[r²SCAN+rVV10] Dy6MoO12 (R-3): density = 8.29 g/cm³, energy above competing phases = -6 meV/atom
[r²SCAN+rVV10] P63/mmc AuSn(10-10) on P4/mmm MnGa(001): work of separation = 2.43 J/m², shortest distance across = 2.66 Å
[r²SCAN and r²SCAN+rVV10] sulvanite-type copper vanadium telluride (remark: signs depend on the cell's orientation): Pockels coefficient (r41) = 0.51 pm/V
[r2SCAN] ScAu2Al2 (#129): mean Bader charge (Sc) = 1.62 e, mean Bader charge (Au) = -2.58 e, mean Bader charge (Al) = 1.77 e
[RPA+ on HSE06's orbitals] rock-salt strontium sulfide, S vacancy migration, q=+2 (remark: not checked against measurements): migration barrier (one hop, over the shortest distance, 4.27 Å) = 1.89 eV
[r2SCAN] InAlAs2 (#160) (remark: signs depend on the cell's orientation): second-harmonic coefficient (d33) = 83.7 pm/V, second-harmonic coefficient (d22) = -45.5 pm/V, second-harmonic coefficient (d31) = -22.2 pm/V
[HSE06] HfTaV4 (#216): lowest optical phonon at the zone centre (negative if imaginary) = -100.2 cm⁻¹
[r2SCAN] Ca3Cu2O5 (#71), oxygen 1s core state, reference: IrO2, in space group 136: binding energy from the valence band top = 528.58 eV, binding energy shift = -1.42 eV, initial state part of the shift = -2.44 eV, screening part of the shift = 1.02 eV
[r2SCAN] triclinic Na4P4O12·4H2O: distance to the next valence band = 0.01 eV
[r2SCAN] Dy6TeO12 (R-3): formation energy = -3.43 eV/atom
[r²SCAN+rVV10] LiTlZrBr6 (#163): field gradient Vzz (Li) = 0.00 ×10²¹ V/m², field gradient Vzz (Tl) = -1.91 ×10²¹ V/m², field gradient's asymmetry (Tl) = 0.00, field gradient Vzz (Zr) = -0.71 ×10²¹ V/m², field gradient's asymmetry (Zr) = 0.00, quadrupole coupling size (Zr) = 3.01 MHz
[r2SCAN] CuGa2Se4 (#111): mean Bader charge (Cu) = 0.49 e, mean Bader charge (Ga) = 1.06 e, mean Bader charge (Se) = -0.65 e
[r2SCAN] CoIrTe6 (#148) (remark: elastically unstable): elastic constant (C15) = 9.0 GPa
[r2SCAN] IrGaB (#63): states at the Fermi level = 0.28 per eV per atom
[r2SCAN] HoGa2 (P6/mmm) (remark: 4f levels left out): calculated band gap = 0.00 eV
[r²SCAN+SOC] TlLaSiSe4 (P21): r2SCAN gap with the coupling = 2.22 eV
[HSE06+SOC] CuInZrSe2S (#63), hole carriers: Seebeck coefficient at 900 K (doping 1e+18 per cm³) = 360 μV/K, Seebeck coefficient at 900 K (doping 1e+19 per cm³) = 404 μV/K, Seebeck coefficient at 900 K (doping 1e+20 per cm³) = 223 μV/K, Seebeck coefficient at 900 K (doping 1e+21 per cm³) = 78 μV/K
[r²SCAN+rVV10] Cs3LaPm2S6 (#12): nearest neighbours (Pm–S) = 2.85 Å, nearest neighbours (La–S) = 2.90 Å, nearest neighbours (Cs–S) = 3.47 Å
[r2SCAN] La3Ni4P4O2 (I4/mmm), interstitial Co: binding energy of one added Co atom = -2.26 eV, volume that one added Co atom takes up = 17.6 Å³, change of the cell's net moment with one Co atom added = 0.00 μB
[r2SCAN] brownmillerite-type Ca2MnGaO5 (#46), (110) facet, a half-occupied layer of Mn termination above CaO: outer atoms move out from slab middle (Mn) = -0.19 Å
[r2SCAN] ScNiSi2 (Cmcm): resistivity times mean free path along worst axis = 21.8 ×10⁻¹⁶ Ω m²
[rVV10] Mo4S3Se3Te2 (#156): lowest optical phonon at the zone centre (negative if imaginary) = 15.65 cm⁻¹
[r2SCAN] VW3Cr2 (#123): nearest neighbours (W–Cr) = 2.61 Å, nearest neighbours (V–W) = 2.65 Å
[r2SCAN] CeYO2Se (#8): electron effective mass = 2.10 m_e